Computed values

According to r2SCAN + SOC, free holes in monoclinic Hg2Ge2As3P [C2, #5] (remark: The undoped crystal's own electrons and holes change the coefficient by 10 μV/K or more up to 10¹⁹ per cm³ at 300 K, up to 10¹⁹ at 600 K and up to 10²⁰ at 900 K, and the second set's often at heavier doping and lower temperature too. Those values, of which some even have their sign reversed, hang on the gap, and on giving electrons and holes the same relaxation time. r2SCAN usually makes a gap too narrow. HSE06 gives these bands a gap of 0.04 eV) has a Seebeck coefficient at 300 K (doping 1e+18 per cm³) of 32 μV/K, a Seebeck coefficient at 300 K (doping 1e+19 per cm³) of 169 μV/K, a Seebeck coefficient at 300 K (doping 1e+20 per cm³) of 82 μV/K and a Seebeck coefficient at 300 K (doping 1e+21 per cm³) of 37 μV/K.
At the r2SCAN + SOC level, n-type carriers in rhombohedral Bi2Sn3Se6 [R-3m, #166] (remark: The undoped crystal's own electrons and holes change the coefficient by 10 μV/K or more up to 10²⁰ per cm³ at 300 K, up to 10²⁰ at 600 K and up to 10²⁰ at 900 K, and the second set's often at heavier doping and lower temperature too. Those values, of which some even have their sign reversed, hang on the overlap, and on giving electrons and holes the same relaxation time. r2SCAN can close a real gap. HSE06 gives these bands a gap of 0.06 eV) shows a Seebeck coefficient at 300 K (doping 1e+18 per cm³) of 102 μV/K, a Seebeck coefficient at 300 K (doping 1e+19 per cm³) of 64 μV/K and a Seebeck coefficient at 300 K (doping 1e+20 per cm³) of -86 μV/K.
According to HSE06 + SOC, electrons in Ba3Sc2TeO9 [P63mc] has a Seebeck coefficient at 300 K (doping 1e+18 per cm³) of -470 μV/K, a Seebeck coefficient at 300 K (doping 1e+19 per cm³) of -276 μV/K, a Seebeck coefficient at 300 K (doping 1e+20 per cm³) of -107 μV/K and a Seebeck coefficient at 300 K (doping 1e+21 per cm³) of -23 μV/K.
At the r2SCAN + SOC level, free holes in monoclinic Lu2TiO5 [C2/c, #15] shows a Seebeck coefficient at 300 K (doping 1e+18 per cm³) of 697 μV/K, a Seebeck coefficient at 300 K (doping 1e+19 per cm³) of 499 μV/K, a Seebeck coefficient at 300 K (doping 1e+20 per cm³) of 306 μV/K and a Seebeck coefficient at 300 K (doping 1e+21 per cm³) of 148 μV/K.
According to HSE06 + SOC, holes in Zr2Pd2InSb [I-42d] has a Seebeck coefficient at 300 K (doping 1e+18 per cm³) of 583 μV/K, a Seebeck coefficient at 300 K (doping 1e+19 per cm³) of 386 μV/K, a Seebeck coefficient at 300 K (doping 1e+20 per cm³) of 200 μV/K and a Seebeck coefficient at 300 K (doping 1e+21 per cm³) of 76 μV/K.
According to HSE06 + SOC, electrons in Zn2TiO4 [P4322] has a Seebeck coefficient at 300 K (doping 1e+18 per cm³) of -562 μV/K, a Seebeck coefficient at 300 K (doping 1e+19 per cm³) of -365 μV/K, a Seebeck coefficient at 300 K (doping 1e+20 per cm³) of -180 μV/K and a Seebeck coefficient at 300 K (doping 1e+21 per cm³) of -56 μV/K.
At the r2SCAN + SOC level, n-type carriers in orthorhombic AgPS [Pnma, #62] (remark: The undoped crystal's own electrons and holes change the coefficient by 10 μV/K or more up to 10¹⁹ per cm³ at 600 K and up to 10²⁰ at 900 K, and the second set's often at heavier doping and lower temperature too. Those values hang on the gap, and on giving electrons and holes the same relaxation time. r2SCAN usually makes a gap too narrow. HSE06 gives these bands a gap of 0.89 eV) shows a Seebeck coefficient at 300 K (doping 1e+18 per cm³) of -586 μV/K, a Seebeck coefficient at 300 K (doping 1e+19 per cm³) of -390 μV/K, a Seebeck coefficient at 300 K (doping 1e+20 per cm³) of -196 μV/K and a Seebeck coefficient at 300 K (doping 1e+21 per cm³) of -43 μV/K.
According to HSE06 + SOC, holes in chalcopyrite AgGaSe2 [I-42d] has a Seebeck coefficient at 300 K (doping 1e+18 per cm³) of 430 μV/K, a Seebeck coefficient at 300 K (doping 1e+19 per cm³) of 246 μV/K, a Seebeck coefficient at 300 K (doping 1e+20 per cm³) of 114 μV/K and a Seebeck coefficient at 300 K (doping 1e+21 per cm³) of 56 μV/K.
At the HSE06 + SOC level, free holes in orthorhombic HgZnSe2 [Pna2_1, #33] shows a Seebeck coefficient at 300 K (doping 1e+18 per cm³) of 467 μV/K, a Seebeck coefficient at 300 K (doping 1e+19 per cm³) of 280 μV/K, a Seebeck coefficient at 300 K (doping 1e+20 per cm³) of 125 μV/K and a Seebeck coefficient at 300 K (doping 1e+21 per cm³) of 39 μV/K.
At the HSE06 + SOC level, free holes in triclinic Ba2GaHP4O14 [P-1, #2] shows a Seebeck coefficient at 300 K (doping 1e+18 per cm³) of 710 μV/K, a Seebeck coefficient at 300 K (doping 1e+19 per cm³) of 512 μV/K, a Seebeck coefficient at 300 K (doping 1e+20 per cm³) of 314 μV/K and a Seebeck coefficient at 300 K (doping 1e+21 per cm³) of 124 μV/K.
According to HSE06 + SOC, electrons in Mg3HgSe4 [Pmn21] has a Seebeck coefficient at 300 K (doping 1e+18 per cm³) of -290 μV/K, a Seebeck coefficient at 300 K (doping 1e+19 per cm³) of -118 μV/K and a Seebeck coefficient at 300 K (doping 1e+20 per cm³) of -31 μV/K.
At the HSE06 + SOC level, holes in C2H2BrN3Zn [P21/c] (remark: The holes are so heavy that they may hop rather than move in bands, which the calculation assumes) shows a Seebeck coefficient at 300 K (doping 1e+18 per cm³) of 759 μV/K, a Seebeck coefficient at 300 K (doping 1e+19 per cm³) of 560 μV/K, a Seebeck coefficient at 300 K (doping 1e+20 per cm³) of 362 μV/K and a Seebeck coefficient at 300 K (doping 1e+21 per cm³) of 163 μV/K.
At the HSE06 + SOC level, electrons in Cu2CdSiSe2S2 [C2] shows a Seebeck coefficient at 300 K (doping 1e+18 per cm³) of -275 μV/K, a Seebeck coefficient at 300 K (doping 1e+19 per cm³) of -109 μV/K and a Seebeck coefficient at 300 K (doping 1e+20 per cm³) of -29 μV/K.
According to HSE06 + SOC, n-type carriers in cubic sodium hexafluoroantimonate(V) [Fm-3m, #225] has a Seebeck coefficient at 300 K (doping 1e+18 per cm³) of -468 μV/K, a Seebeck coefficient at 300 K (doping 1e+19 per cm³) of -273 μV/K, a Seebeck coefficient at 300 K (doping 1e+20 per cm³) of -106 μV/K and a Seebeck coefficient at 300 K (doping 1e+21 per cm³) of -26 μV/K.
According to HSE06 + SOC, n-type carriers in rhombohedral NaSr3BiO6 [R-3c, #167] has a Seebeck coefficient at 300 K (doping 1e+18 per cm³) of -396 μV/K, a Seebeck coefficient at 300 K (doping 1e+19 per cm³) of -206 μV/K and a Seebeck coefficient at 300 K (doping 1e+20 per cm³) of -66 μV/K.
At the HSE06 + SOC level, n-type carriers in cubic YbPo [Fm-3m, #225] shows a Seebeck coefficient at 300 K (doping 1e+18 per cm³) of -447 μV/K, a Seebeck coefficient at 300 K (doping 1e+19 per cm³) of -253 μV/K, a Seebeck coefficient at 300 K (doping 1e+20 per cm³) of -90 μV/K and a Seebeck coefficient at 300 K (doping 1e+21 per cm³) of -23 μV/K.
According to r2SCAN + SOC, electrons in β-Na2S2 [P63/mmc] has a Seebeck coefficient at 300 K (doping 1e+18 per cm³) of -422 μV/K, a Seebeck coefficient at 300 K (doping 1e+19 per cm³) of -230 μV/K and a Seebeck coefficient at 300 K (doping 1e+20 per cm³) of -79 μV/K.
At the HSE06 + SOC level, holes in AgBO2 [Cc] shows a Seebeck coefficient at 300 K (doping 1e+18 per cm³) of 572 μV/K, a Seebeck coefficient at 300 K (doping 1e+19 per cm³) of 375 μV/K, a Seebeck coefficient at 300 K (doping 1e+20 per cm³) of 189 μV/K and a Seebeck coefficient at 300 K (doping 1e+21 per cm³) of 43 μV/K.
At the r2SCAN + SOC level, n-type carriers in monoclinic ZnAl4O7 [C2/c, #15] shows a Seebeck coefficient at 300 K (doping 1e+18 per cm³) of -380 μV/K, a Seebeck coefficient at 300 K (doping 1e+19 per cm³) of -192 μV/K and a Seebeck coefficient at 300 K (doping 1e+20 per cm³) of -58 μV/K.
According to HSE06 + SOC, n-type carriers in triclinic BaBiO(AsO4) [P-1, #2] has a Seebeck coefficient at 300 K (doping 1e+18 per cm³) of -576 μV/K, a Seebeck coefficient at 300 K (doping 1e+19 per cm³) of -380 μV/K, a Seebeck coefficient at 300 K (doping 1e+20 per cm³) of -198 μV/K and a Seebeck coefficient at 300 K (doping 1e+21 per cm³) of -72 μV/K.
At the r2SCAN + SOC level, free holes in tetragonal Ag2CuSbS4 [I-42m, #121] (remark: The undoped crystal's own electrons and holes change the coefficient by 10 μV/K or more up to 10¹⁹ per cm³ at 300 K, up to 10²⁰ at 600 K and up to 10²⁰ at 900 K, and the second set's often at heavier doping and lower temperature too. Those values, of which some even have their sign reversed, hang on the gap, and on giving electrons and holes the same relaxation time. r2SCAN usually makes a gap too narrow. HSE06 gives these bands a gap of 0.68 eV) shows a Seebeck coefficient at 300 K (doping 1e+18 per cm³) of -23 μV/K, a Seebeck coefficient at 300 K (doping 1e+19 per cm³) of 223 μV/K, a Seebeck coefficient at 300 K (doping 1e+20 per cm³) of 168 μV/K and a Seebeck coefficient at 300 K (doping 1e+21 per cm³) of 74 μV/K.
At the r2SCAN + SOC level, free holes in orthorhombic Cs(NH3)NH2 [Pnma, #62] (remark: The holes are so heavy that they may hop rather than move in bands, which the calculation assumes) shows a Seebeck coefficient at 300 K (doping 1e+18 per cm³) of 785 μV/K, a Seebeck coefficient at 300 K (doping 1e+19 per cm³) of 586 μV/K, a Seebeck coefficient at 300 K (doping 1e+20 per cm³) of 387 μV/K and a Seebeck coefficient at 300 K (doping 1e+21 per cm³) of 182 μV/K.
According to r2SCAN + SOC, free holes in rhombohedral SnGe7Te8 [R3m, #160] (remark: The undoped crystal's own electrons and holes change the coefficient by 10 μV/K or more up to 10¹⁸ per cm³ at 600 K and up to 10¹⁹ at 900 K, and the second set's often at heavier doping and lower temperature too. Those values hang on the gap, and on giving electrons and holes the same relaxation time. r2SCAN usually makes a gap too narrow. HSE06 gives these bands a gap of 0.53 eV) has a Seebeck coefficient at 300 K (doping 1e+18 per cm³) of 416 μV/K, a Seebeck coefficient at 300 K (doping 1e+19 per cm³) of 255 μV/K, a Seebeck coefficient at 300 K (doping 1e+20 per cm³) of 116 μV/K and a Seebeck coefficient at 300 K (doping 1e+21 per cm³) of 24 μV/K.
At the HSE06 + SOC level, holes in BaAgGaF6 [P312] (remark: The holes are so heavy that they may hop rather than move in bands, which the calculation assumes) shows a Seebeck coefficient at 300 K (doping 1e+18 per cm³) of 829 μV/K, a Seebeck coefficient at 300 K (doping 1e+19 per cm³) of 630 μV/K, a Seebeck coefficient at 300 K (doping 1e+20 per cm³) of 432 μV/K and a Seebeck coefficient at 300 K (doping 1e+21 per cm³) of 233 μV/K.
According to HSE06 + SOC, free holes in hexagonal Ba3Pt2ZrO9 [P6_3/mmc, #194] has a Seebeck coefficient at 300 K (doping 1e+18 per cm³) of 704 μV/K, a Seebeck coefficient at 300 K (doping 1e+19 per cm³) of 506 μV/K and a Seebeck coefficient at 300 K (doping 1e+20 per cm³) of 308 μV/K.
According to r2SCAN + SOC, free holes in pyrochlore bismuth pyrotitanate has a Seebeck coefficient at 300 K (doping 1e+18 per cm³) of 826 μV/K, a Seebeck coefficient at 300 K (doping 1e+19 per cm³) of 628 μV/K, a Seebeck coefficient at 300 K (doping 1e+20 per cm³) of 429 μV/K and a Seebeck coefficient at 300 K (doping 1e+21 per cm³) of 230 μV/K.
According to HSE06 + SOC, holes in Ba2BiSbO6 [C2/m] has a Seebeck coefficient at 300 K (doping 1e+18 per cm³) of 578 μV/K, a Seebeck coefficient at 300 K (doping 1e+19 per cm³) of 382 μV/K, a Seebeck coefficient at 300 K (doping 1e+20 per cm³) of 199 μV/K and a Seebeck coefficient at 300 K (doping 1e+21 per cm³) of 65 μV/K.
According to r2SCAN + SOC, free holes in rhombohedral lithium hydrogen difluoride [R-3m, #166] (remark: The holes are so heavy that they may hop rather than move in bands, which the calculation assumes) has a Seebeck coefficient at 300 K (doping 1e+18 per cm³) of 810 μV/K, a Seebeck coefficient at 300 K (doping 1e+19 per cm³) of 612 μV/K, a Seebeck coefficient at 300 K (doping 1e+20 per cm³) of 415 μV/K and a Seebeck coefficient at 300 K (doping 1e+21 per cm³) of 225 μV/K.
According to HSE06 + SOC, free holes in rhombohedral potassium hexafluoroaurate [R-3m, #166] (remark: The holes are so heavy that they may hop rather than move in bands, which the calculation assumes) has a Seebeck coefficient at 300 K (doping 1e+18 per cm³) of 826 μV/K, a Seebeck coefficient at 300 K (doping 1e+19 per cm³) of 628 μV/K, a Seebeck coefficient at 300 K (doping 1e+20 per cm³) of 429 μV/K and a Seebeck coefficient at 300 K (doping 1e+21 per cm³) of 228 μV/K.
At the r2SCAN + SOC level, electrons in Zn5Se4S [P3m1] shows a Seebeck coefficient at 300 K (doping 1e+18 per cm³) of -253 μV/K, a Seebeck coefficient at 300 K (doping 1e+19 per cm³) of -88 μV/K and a Seebeck coefficient at 300 K (doping 1e+20 per cm³) of -28 μV/K.
According to HSE06 + SOC, n-type carriers in sibirskite (CaBO2(OH)) has a Seebeck coefficient at 300 K (doping 1e+18 per cm³) of -409 μV/K, a Seebeck coefficient at 300 K (doping 1e+19 per cm³) of -218 μV/K and a Seebeck coefficient at 300 K (doping 1e+20 per cm³) of -70 μV/K.
According to r2SCAN + SOC, n-type carriers in tetragonal Ir2ZnB2 [I4/mmm, #139] (remark: The undoped crystal's own electrons and holes change the coefficient by 10 μV/K or more up to 10²¹ per cm³ at 300 K, up to 10²¹ at 600 K and up to 10²¹ at 900 K, and the second set's often at heavier doping and lower temperature too. Those values, of which some even have their sign reversed, hang on the overlap, and on giving electrons and holes the same relaxation time. r2SCAN can close a real gap. HSE06 gives these bands no gap) has a Seebeck coefficient at 300 K (doping 1e+18 per cm³) of 9 μV/K, a Seebeck coefficient at 300 K (doping 1e+19 per cm³) of 8 μV/K, a Seebeck coefficient at 300 K (doping 1e+20 per cm³) of 7 μV/K and a Seebeck coefficient at 300 K (doping 1e+21 per cm³) of -12 μV/K.